First-principles data

Y$_3$Ga$_2$Si$_2$ in C2/m, monoclinic by r2SCAN meta-GGA -> spectral reflectance R(λ) at 450 nm 47 %, spectral reflectance R(λ) at 550 nm 44 %, spectral reflectance R(λ) at 633 nm 44 %, spectral reflectance R(λ) at 650 nm 44 %
ordered Sr$_{0.5}$Ca$_{0.5}$CO$_3$ in Pmc2$_1$, orthorhombic, substitutional lanthanum impurity at the calcium site (LaCa), at the chemical potential limit most favorable to the defect by r2SCAN with HSE06 band edges (remark: further charges may be stable) -> formation energy (E$_F$ = E$_g$/2) 0.67 eV